DFT results

Calculations on a nanosheet of orthorhombic SnPbO₂ in Pmma (2-layer stack) with r2SCAN+rVV10 yield a cleavage energy Ecl of 0.42 J m-2.